Simulation summary

crystal; space group; case; functional; remark; result
Ta2WTi; Fm-3m; -; PBEsol+DMFT; -; Sommerfeld constant 16.720 mJ/(mol K²)
ZrCo₂Ni₄ (101) surface; I4/mmm; slab thickness = 3.7 Å; PBEsol+DMFT; -; Sommerfeld constant 124.39 mJ/(mol K²)
Sc₂Rh₄GaSn; R-3m; -; r²SCAN; -; "hull distance 26 meV/atom; cohesive energy per atom 5.45 eV per atom; DOS at the Fermi level 0.71 per eV per atom; bare linear specific-heat coefficient γb 13.44 mJ/(mol K²); mass density 9.17 g cm⁻³; SOC-corrected formation energy -0.960 eV per atom"
HfVSi; P4/nmm; -; PBEsol+DMFT; doubtful: differences from other cells or methods may come from unequal k-meshes, smearings or other settings; Sommerfeld constant 3.399 mJ/(mol K²)
La3BiO3; C2/m; -; r²SCAN; -; "vibrational entropy at 50 K 31.5 J/(mol K); vibrational entropy at 100 K 85.4 J/(mol K); vibrational entropy at 200 K 170.8 J/(mol K); vibrational entropy at 298 K 231.0 J/(mol K); vibrational entropy at 600 K 346.5 J/(mol K); vibrational entropy at 1000 K 434.7 J/(mol K)"
ZrRuGa₂; P2₁/m; -; r²SCAN; -; "hull distance 65 meV/atom; cohesive energy per atom 4.98 eV per atom; DOS at the Fermi level 0.55 per eV per atom; bare linear specific-heat coefficient γb 5.16 mJ/(mol K²); mass density 8.36 g cm⁻³"
caesium hexafluoroplatinate(IV) (Cs2PtF6); P-3m1; -; r²SCAN; -; "vibrational entropy at 50 K 53.1 J/(mol K); vibrational entropy at 100 K 122.4 J/(mol K); vibrational entropy at 200 K 224.1 J/(mol K); vibrational entropy at 298 K 297.0 J/(mol K); vibrational entropy at 600 K 441.9 J/(mol K); vibrational entropy at 1000 K 553.5 J/(mol K)"
amorphous C₇₀H₃₀ (2.675 g/cm3); -; -; r2SCAN+rVV10; "a learned potential made the glass; the glass is under strong stress"; "vibrational entropy (300 K) 0.392 k_B per atom; zero point energy EZP 225 meV/atom"
La2CoSn4; Amm2; -; r²SCAN; -; "hull distance 6 meV/atom; cohesive energy per atom 4.28 eV per atom; DOS at the Fermi level 0.40 per eV per atom; bare linear specific-heat coefficient γb 6.65 mJ/(mol K²); mass density 7.25 g cm⁻³; SOC-corrected formation energy -0.619 eV per atom"
SrO3; Aea2; -; r²SCAN; -; "vibrational entropy at 50 K 9.6 J/(mol K); vibrational entropy at 100 K 30.4 J/(mol K); vibrational entropy at 200 K 68.4 J/(mol K); vibrational entropy at 298 K 97.6 J/(mol K); vibrational entropy at 600 K 158.0 J/(mol K); vibrational entropy at 1000 K 206.4 J/(mol K)"
LaY₂Co₂B₂N₃; I4/mmm; -; r²SCAN; -; "hull distance 66 meV/atom; cohesive energy per atom 6.02 eV per atom; DOS at the Fermi level 0.19 per eV per atom; bare linear specific-heat coefficient γb 4.6 mJ/(mol K²); mass density 6.51 g cm⁻³"
MoPd₆Ga; P4/mmm; -; r²SCAN; -; "hull distance 45 meV/atom; cohesive energy per atom 4.39 eV per atom; DOS at the Fermi level 0.42 per eV per atom; bare linear specific-heat coefficient γb 8.00 mJ/(mol K²); mass density 11.28 g cm⁻³"
Tl2TiCl6; Fm-3m; -; r2SCAN+rVV10; -; "Cv(50 K) 103.5 J/(mol K); Cv(100 K) 156.6 J/(mol K); Cv(200 K) 198.9 J/(mol K); Cv(298 K) 211.5 J/(mol K); Cv(600 K) 221.4 J/(mol K); Cv(1000 K) 223.2 J/(mol K)"
LuNb2Al4; I4/mmm; -; PBEsol+DMFT; -; Sommerfeld constant 7.553 mJ/(mol K²)
Ba3Mg; Cmcm; -; r²SCAN; -; "hull distance 56 meV/atom; cohesive energy per atom 1.94 eV per atom; DOS at the Fermi level 0.84 per eV per atom; bare linear specific-heat coefficient γb 7.92 mJ/(mol K²); mass density 3.44 g cm⁻³"
Ba₂PdAg₃Bi₄; P-4m2; -; r2SCAN+rVV10; -; "hull distance 53 meV/atom; cohesive energy per atom 3.36 eV per atom; DOS at the Fermi level 0.44 per eV per atom; bare linear specific-heat coefficient γb 10.4 mJ/(mol K²); mass density 9.09 g cm⁻³; SOC-corrected formation energy -0.485 eV per atom"
NbPtZn; Immm; -; r²SCAN; -; "hull distance 10 meV/atom; cohesive energy per atom 5.11 eV per atom; DOS at the Fermi level 0.34 per eV per atom; bare linear specific-heat coefficient γb 2.43 mJ/(mol K²); mass density 12.8 g cm⁻³; SOC-corrected formation energy -0.569 eV per atom"
MnBPO; Pmc2₁; -; r²SCAN; -; "hull distance 398 meV/atom; cohesive energy per atom 4.89 eV per atom; DOS at the Fermi level 0.06 per eV per atom; bare linear specific-heat coefficient γb 0.60 mJ/(mol K²); mass density 3.75 g cm⁻³"
TiPdCu₂; Pmmn; -; r²SCAN; -; "hull distance 33 meV/atom; cohesive energy per atom 4.45 eV per atom; DOS at the Fermi level 0.59 per eV per atom; bare linear specific-heat coefficient γb 5.56 mJ/(mol K²); mass density 8.72 g cm⁻³"
Ba₂SrUO₆; P2₁/c; -; r²SCAN; -; "vibrational entropy at 50 K 33 J/(mol K); vibrational entropy at 100 K 95 J/(mol K); vibrational entropy at 200 K 203 J/(mol K); vibrational entropy at 298 K 283 J/(mol K); vibrational entropy at 600 K 443 J/(mol K); vibrational entropy at 1000 K 567 J/(mol K)"
Fe2Ni9Ga; P4/mmm; -; r²SCAN; -; "hull distance 0.0 meV/atom; cohesive energy per atom 4.69 eV per atom; DOS at the Fermi level 0.49 per eV per atom; bare linear specific-heat coefficient γb 13.8 mJ/(mol K²); mass density 8.99 g cm⁻³"
PdIn₄Ga; I4₁/amd; -; r²SCAN; -; "hull distance 0.0 meV/atom; cohesive energy per atom 3.02 eV per atom; DOS at the Fermi level 0.35 per eV per atom; bare linear specific-heat coefficient γb 4.92 mJ/(mol K²); mass density 7.61 g cm⁻³"
cobalt monoselenide (CoSe); -; ultrathin sheet; PBEsol+DMFT; -; Sommerfeld constant 5.986 mJ/(mol K²)
Sr₂Ag₃AuAl₄; P-4m2; -; r²SCAN; -; "hull distance 56 meV/atom; cohesive energy per atom 3.35 eV per atom; DOS at the Fermi level 0.44 per eV per atom; bare linear specific-heat coefficient γb 10.3 mJ/(mol K²); mass density 6.11 g cm⁻³; SOC-corrected formation energy -0.362 eV per atom"
TaFe₄Co; F-43m; -; r²SCAN; -; "hull distance 159 meV/atom; cohesive energy per atom 5.19 eV per atom; DOS at the Fermi level 1.13 per eV per atom; bare linear specific-heat coefficient γb 15.96 mJ/(mol K²); mass density 10.25 g cm⁻³; SOC-corrected formation energy 0.033 eV per atom"
rocksalt yttrium monosulphide (YS); Fm-3m; -; GGA-PBEsol; -; "orientation-averaged linear thermal expansion coefficient αL(300 K) 11.14 10⁻⁶/K; Grüneisen γ(300 K) 1.851; Cp at 300 K 46.96 J/(mol K); entropy (298.15 K) 59.18 J/(mol K)"
Y₂FeC₂; C2/m; -3% isotropic strain within the (001) plane; PBEsol+DMFT; -; Sommerfeld constant 15.405 mJ/(mol K²)
HfNbMo₁₄; Cmmm; -; r²SCAN; -; "hull distance 17 meV/atom; cohesive energy per atom 5.77 eV per atom; DOS at the Fermi level 0.50 per eV per atom; bare linear specific-heat coefficient γb 19.0 mJ/(mol K²); mass density 10.44 g cm⁻³; SOC-corrected formation energy -0.040 eV per atom"
Y₂Ni₂Si; C2/m; -; PBEsol+DMFT; -; Sommerfeld constant 9.390 mJ/(mol K²)
AgHg₂TcF₆; P2/m; -; r²SCAN; -; "hull distance 0.0 meV/atom; cohesive energy per atom 3.28 eV per atom; DOS at the Fermi level 0.14 per eV per atom; bare linear specific-heat coefficient γb 3.4 mJ/(mol K²); mass density 6.59 g cm⁻³; SOC-corrected formation energy -1.738 eV per atom"
Y₃Fe₇Al₂; R-3m; -; r²SCAN; -; "hull distance 39 meV/atom; cohesive energy per atom 4.48 eV per atom; DOS at the Fermi level 0.64 per eV per atom; bare linear specific-heat coefficient γb 18.0 mJ/(mol K²); mass density 6.06 g cm⁻³"
FePt2; I4/mmm; -; r²SCAN; -; "hull distance 4 meV/atom; cohesive energy per atom 5.65 eV per atom; DOS at the Fermi level 0.57 per eV per atom; bare linear specific-heat coefficient γb 4.05 mJ/(mol K²); mass density 17.18 g cm⁻³; SOC-corrected formation energy -0.286 eV per atom"